| crystal | space group | functional | Y 4d PDOS at EF (states/eV/Y atom) | Pt 5d PDOS at EF (states/eV/Pt atom) | Sn 5s PDOS at EF (states/eV/Sn atom) | Sn 5p PDOS at EF (states/eV/Sn atom) | Ge 4s PDOS at EF (states/eV/Ge atom) | Ge 4p PDOS at EF (states/eV/Ge atom) |
|---|---|---|---|---|---|---|---|---|
| Y2Pt4SnGe3 | P-4m2 | r2SCAN | 0.84 | 0.55 | 0.10 | 0.29 | 0.060 | 0.46 |